DFT results

Gd₅Si₃ (space group P6₃/mcm)
functional: RPBE
unit cell volume: 420.5 Å³
number of formula units Z: 2

BiSbSeTe₂ (space group Cm)
functional: PBEsol
unit cell volume (Z = 4): 617.9 Å³

Mg₆Au₁₀Zn (space group P3̄1m)
functional: r²SCAN
unit cell volume (Z = 1): 300.9 Å³

orthorhombic PtSi
functional: MACE-MPA-0 (a learned potential that was trained on PBE), at its own relaxed structure and not DFT's
unit cell volume: 121.4 Å³
number of atoms in the cell: 8

Ni₂B (space group I4/mcm)
functional: LDA
unit cell volume: 99.36 Å³
number of formula units Z: 4

La₃Ni₄Si₄ (space group Immm)
functional: r²SCAN
unit cell volume: 406.6 Å³
number of atoms in the cell: 22

Cs₃Ag₂I (space group P4/mmm)
functional: PBEsol
unit cell volume (Z = 1): 255.7 Å³

Pb6Sn2Se7Te (space group Pm)
functional: PET-OMAD-S (machine-learned potential)
unit cell volume (16 atoms): 456.7 Å³

Si₁₇O₆N₁₄ (space group P2₁)
functional: r²SCAN
unit cell volume (74 atoms): 926.5 Å³

Sc2Zr3Pt3 (space group P63/mcm)
functional: PBEsol
unit cell volume (16 atoms): 304.0 Å³

TiGeN₂O (space group Cc)
functional: PBE
unit cell volume (Z = 4): 316.6 Å³

BaSrAu3Pb4As (space group Pmm2)
functional: r²SCAN+SOC
unit cell volume: 283.6 Å³
number of atoms in the cell: 10